When YAu8Al2 [C2/m, No. 12] is calculated with r2SCAN meta-GGA, the reflectance at 450 nm is 61 %, the reflectance at 550 nm is 64 %, the reflectance at 633 nm is 66 % and the reflectance at 650 nm is 66 %.
When MoCl3 [P-31c] is calculated with r²SCAN+U+rVV10, the calculated smallest direct band-gap energy Eg,dir is 3.81 eV.
When MgHf2Ti3N6 [C2/m] is calculated with r2SCAN meta-GGA, the unscreened free-carrier plasma energy ħω_p is 4.02 eV, the lowest of the three principal unscreened plasma energies is 3.41 eV, the lowest-energy plasmon is 14.89 eV, the LSPR quality factor −ε′/ε″ (λ = 633 nm) is 0.96, the total solar absorptance of an opaque surface is 41 % and the visible light transmittance of a 10 nm film is 63 %.
We ran r2SCAN meta-GGA on NaLi3Ge2 [Pnma] and found that its calculated E_gap is 0.00 eV.
We ran r2SCAN meta-GGA on Sc6MnSb2 [P-62m, No. 189] and found that its real part of the relative permittivity at 633 nm is 1.8 and its imaginary relative permittivity (2nk) at 633 nm is 14.
When a neutral tantalum-site vacancy (V_Ta) in Zn3Ta2O8 [C2/c, No. 15] (Ta-rich limit) is calculated with r2SCAN meta-GGA, the formation energy E_f is 15.51 eV.
When C2H9N4NaO3S [P-1, No. 2] is calculated with HSE06 hybrid DFT, the calculated E_gap is 4.61 eV.
When LuRuO4 [P2_1/c, No. 14] is calculated with r2SCAN meta-GGA, the E_above_hull is 0.0 meV atom⁻¹, the atomization energy per atom is 5.94 eV/atom and the theoretical density is 8.11 g cm⁻³.
When VN(100) covered by Pd3S(001) is calculated with r²SCAN+rVV10, the work of separation W_sep is 1.59 J/m2 and the shortest interatomic distance across the interface is 2.01 Å.
We ran CAM-B3LYP on Cs4Ag2AsBi [Amm2, No. 38] and found that its calculated E_gap is 3.74 eV.
We ran HSEsol on Bi2Sb4SeTe8 [Cm, No. 8] and found that its calculated E_gap is 0.58 eV.
We ran r²SCAN with spin–orbit coupling on conduction electrons in Sr2AgO2F [R-3m, No. 166] and found that its highest power factor normalised by the relaxation time at 600 K is 11 ×10¹⁰ W/(m K² s) and its highest power factor normalised by the relaxation time at 900 K is 21 ×10¹⁰ W/(m K² s).